First-principles data

We ran HSE06 with spin–orbit coupling on titanium disulfide (TiS2) in P6_3mc, No. 186 and found that its undoped Seebeck coefficient at 600 K in the density-of-states scattering model is 538 μV K⁻¹ and its undoped Seebeck coefficient at 900 K in the density-of-states scattering model is 360 μV K⁻¹.
We ran r2SCAN+rVV10 on the 1L Sb2Te3/Ru(0001) interface (remark: the sheet didn't stay whole) and found that its unrelaxed work of separation W_sep is 2.10 J/m², its equilibrium interlayer distance deq is 2.30 Å, its work function Φ of the contact is 4.97 eV and its VL shift on addition of the two-dimensional layer is -0.578 eV.
When Ba2SrCaCu in P4/mmm, No. 123 is calculated with DFT (r2SCAN), the wavelength of the dip in R(λ) is 440 nm and the reflectivity at the dip is 35 %.
We ran DFT (r2SCAN) on BaMgAg2Zn in Imm2, No. 44 and found that its volume-specific absorption cross-section σ_abs/V of a small sphere in H₂O (400–700 nm) is 29 μm²/μm³ and its volume-specific absorption cross-section σ_abs/V of a small sphere in H₂O (700–1350 nm) is 3.5 μm²/μm³.
We ran r2SCAN+rVV10 on LaZn2Sb2 in P-3m1 (remark: metallic, and in good metals electrons carry most of the heat) and found that its B/G is 2.67, its speed of sound (longitudinal) is 3.74 km/s, its S-wave velocity VS is 1.87 km/s, its mean sound speed is 2.10 km/s, its ΘD is 211 K and its minimum phonon thermal conductivity is 0.47 W/(m K).
We ran HISS on Pd6SbTe2 in I4mm, No. 107 (under 10 GPa) and found that its N(E) within ~0.2 eV of EF is 0.304 states/eV per atom.
When O on N's site in C6H4Ag2N8 in Pna21 (site 4a at 0.15 0.28 0.47, in equilibrium with the phases into which the crystal would decompose) is calculated with r2SCAN+rVV10 with HSE06 band edges, the charge-state 0 formation energy (EF at the VB maximum) is 0.93 eV and the charge-state -1 formation energy (EF at the VB maximum) is 2.77 eV.
When SiAs2Te4 in R-3m, No. 166 is calculated with r2SCAN+rVV10, the Im ε_inter at ħω = 3 eV is 11 and the Im ε_inter at ħω = 5 eV is 2.7.
When InAsSe in Pm, No. 6 is calculated with hybrid DFT (HSE06), the calculated electronic band gap is 1.49 eV.
When RbNaBa2P2 in P-4m2, No. 115 is calculated with DFT (PBEsol), the atomic volume is 34.5 Å³/atom.
We ran DFT (r2SCAN) on La3Ge2S8Cl in C2/c, No. 15 and found that its distance to the convex hull is 0.0 meV/atom, its cohesive energy (E_coh) is 4.86 eV per atom and its D_calc is 4.08 g cm⁻³.
We ran HSE06 with spin–orbit coupling on holes in Ag5BiF8 in I-4m2, No. 119 and found that its max. power factor/τ (T = 300 K) is 10 ×10¹⁰ W/(m K² s), its max. power factor/τ (T = 600 K) is 20 ×10¹⁰ W/(m K² s) and its max. power factor/τ (T = 900 K) is 24 ×10¹⁰ W/(m K² s).
When Sn5GeSi3C in Cm (-4.5% biaxial strain in the (001) plane) is calculated with DFT (r2SCAN), the unit-cell parameter a is 20.51 Å, the b-axis lattice constant is 3.938 Å, the c is 6.040 Å, the D_calc is 5.376 g cm⁻³, the average nearest-neighbor distance is 2.355 Å and the minimum first-shell distance around Si is 2.336 Å.
We ran HLE16 on C2N2Te in Cmce (at 1.5 GPa) and found that its directionally averaged hole effective mass (harmonic mean) is 1.521 m0.
We ran DFT (r2SCAN) on melt-quenched amorphous Ge–As–Te–S (17 at.% Ge, 30 at.% As, 44 at.% Te and 9 at.% S) (remark: a learned potential made the glass) and found that its ε(0) is 18.5.
We ran r2SCAN+U and HSE06 on FeP3O9 in Cc (remark: signs depend on the cell's orientation) and found that its piezoelectric tensor component e11 is -0.03 C/m², its piezoelectric tensor component e12 is -0.04 C/m², its piezoelectric tensor component e13 is -0.01 C/m², its piezoelectric tensor component e15 is -0.01 C/m², its piezoelectric tensor component e24 is 0.02 C/m² and its piezoelectric tensor component e26 is 0.00 C/m².
When Y3GaAl3P7 in R3m, No. 160 is calculated with hybrid DFT (HSE06), the formation energy is -0.81 eV per atom.
We ran DFT (r2SCAN) on a (100) slab of LuAP perovskite (outermost layer 2 O, subsurface Lu, from the bulk band edges) and found that its surface EA is 0.30 eV.
We ran LC-ωPBE on SnZnSe2 in P3m1, No. 156 (under 2 GPa) and found that its calculated smallest valence-to-conduction band gap at the same k-point is 4.799 eV.
When substitutional fluorine on the oxygen site (F_O) in barium antimonate (BaSb2O6) in P-31m, No. 162 (in the growth environment that most promotes this defect) is calculated with r2SCAN with HSE06 band edges, the ΔHf (EF = E_VBM + Eg/2) is 0.01 eV.
When a (02-21) slab of Sr4HfO6 in R-3c, No. 167 (outermost layer O, subsurface Sr2O (out of Sr2O2) and O, from the bulk band edges) is calculated with hybrid DFT (HSE06), the surface ionization potential is 5.32 eV.
We ran DFT (r2SCAN) on ZrTi2Rh3 in P4/mmm, No. 123 and found that its width of the photon-energy range with hyperbolic dispersion is 0.00 eV and its mean ε2 over 800–2500 nm (interband only, no Drude term) is 44.
We ran rVV10 on CaAgTeI in R-3m, No. 166 and found that its atomic volume is 32.9 Å³/atom.
When VPt in P4/mmm, No. 123 (+4.5% equibiaxial strain in (100), other strain components zero) is calculated with vdW-DF2, the wavenumber of the lowest-lying optical phonon at the Brillouin zone centre (negative if imaginary) is 91.60 cm-1.